DFT (r2SCAN) run on La2YMg [No. 123] finished: total magnetic moment per formula unit = 0.00 μB